Computed values

Q: What does r²SCAN give for Na3HfF7 (Cm)?
A: The cohesion energy calculated with SO coupling is 4.93 eV/atom.

Q: What does r2SCAN+rVV10 give for Na2ThPuTe4 (P2/m)?
A: The distance between the nearest thorium and tellurium atoms is 3.13 Å, the distance between the nearest plutonium and tellurium atoms is 3.18 Å and the distance between the nearest sodium and tellurium atoms is 3.19 Å.

Q: What does HSE give for SrH2PbO2BrCl (Cm) (+3% uniaxial strain along [100])?
A: The calculated minimum vertical band gap is 4.369 eV.

Task: estimate the r²SCAN result for VNi2PdPt (P21/m).
Answer: mean V Bader volume 9.0 Å3, mean Ni Bader volume 11.2 Å3, mean Pd Bader volume 14.8 Å3 and mean Pt Bader volume 18.0 Å3

Task: estimate the PET-MAD-S 1.6 (machine-learned potential) result for Nb2Pd3Pt3 (C222).
Answer: isotropic shear modulus μ (Hill approximation) 80.11 GPa, VRH Young's modulus 211.9 GPa, largest normal-mode wavenumber at the simulation cell's Brillouin-zone center 207.7 cm⁻¹, mixing energy relative to NbPd3 and NbPt3 in the I4/mmm structure -1.912 meV/atom, Voigt-Reuss-Hill Poisson ratio ν_VRH 0.323 and polycrystalline longitudinal elastic wave velocity v_l 4.581 km/s

Q: What does r²SCAN give for Ta3MoMn8 (P3m1)?
A: The formation energy is -0.05 eV/atom.

Task: estimate the r²SCAN result for Cs2SrSiO4 (Pca21).
Answer: calculated bandgap energy 4.41 eV

Q: What does r2SCAN with HSE06 band edges give for strontium substituting for silver (Sr_Ag) in Ag3Cu3P2S8 (P1) (site 1a at 0 0 0) (remark: further charges may be stable)?
A: The transition level (1+/1-) above E_v is 1.74 eV and the transition level (1+/1-) below E_c is 0.59 eV.

Q: What does HSE give for ScPt2Ga (I-4m2)?
A: The electronic density of states near the Fermi level (within about 0.2 eV) is 0.247 states/eV per atom and the mean magnitude of the group velocity on the Fermi surface is 8.462 10⁵ m/s.

Task: estimate the GGA-PBEsol result for Sr4Al5La (P4/mmm).
Answer: calculated bandgap energy 0.00 eV

Task: estimate the HSE result for Li2Cu2ZrS4 (C2/m).
Answer: calculated bandgap energy 0.96 eV

Q: What does r²SCAN give for tetragonal molybdenum nickel boride?
A: The lightness in the CIE L*a*b* color space is 78, the CIELAB a* is 3, the b* coordinate in CIELAB colour space is 0.00 and the C* is 3.